DFT results

Calculations on SiTe (space group Cmc2₁) with r²SCAN+rVV10 yield a unit cell volume (8 atoms) of 229.4 Å³ and a volume per atom of 28.67 Å³. Calculations on NiPtCoFe (space group Pmmm) with PW91 yield a unit cell volume (Z = 1) of 50.07 Å³. With PET-MAD-S 1.6 (machine-learned potential), we obtain for rutile ZnF2 (space group P42/mnm) a unit cell volume (Z = 2) of 69.16 Å³ and a volume per atom of 11.53 Å³. With PET-OMat-S (machine-learned potential), we obtain for InCu₂Rh₃ (space group P4/mmm) a unit cell volume of 86.34 Å³ and a number of atoms in the cell of 6. With r²SCAN+rVV10, we obtain for Bi₂SrLiBr (space group P4/nmm) a unit cell volume of 288.1 Å³ and a number of formula units Z of 2. Calculations on CrVMoNbC₂ (space group P4mm) with HSEsol yield a unit cell volume of 66.43 Å³ and a number of atoms in the cell of 6. Calculations on Sc4Pd3Au (space group Pm) with DFT (r2SCAN) yield a unit cell volume of 151.6 Å³ and a number of atoms in the cell of 8. With DFT (PBEsol), we obtain for CrZrHfN₃ (space group P3m1) a unit cell volume (Z = 1) of 62.87 Å³. With r²SCAN+rVV10, we obtain for Hg₂Cd₂MgO₅ (space group P1) a unit cell volume of 155.9 Å³ and a number of formula units Z of 1. With SOGGA, we obtain for MoMg₂N₃ (space group C2/c) a unit cell volume (Z = 4) of 279.0 Å³. With PET-OMat-S (machine-learned potential), we obtain for MgCd (space group Pm-3m) a unit cell volume of 43.40 Å³ and a number of atoms in the cell of 2. With MACE-MPA-0 (machine-learned potential), we obtain for SnTi₂Pb₃O₉ (space group P4/mmm) a unit cell volume (15 atoms) of 195.5 Å³ and a volume per atom of 13.03 Å³. With DFT (r2SCAN), we obtain for LaCuSi2 (space group Cmcm) a unit cell volume (16 atoms) of 298.7 Å³. Calculations on CuAg3Si2S2Se4 (space group P1) with hybrid DFT (HSE06) yield a unit cell volume (12 atoms) of 271.9 Å³. Calculations on 2H-VTe₂ with r²SCAN+rVV10 yield a unit cell volume (6 atoms) of 155.8 Å³ and a volume per atom of 25.97 Å³. Calculations on AlY₂SiSe₄ (space group P-3m1) with hybrid DFT (HSE06) yield a unit cell volume (Z = 2) of 455.8 Å³.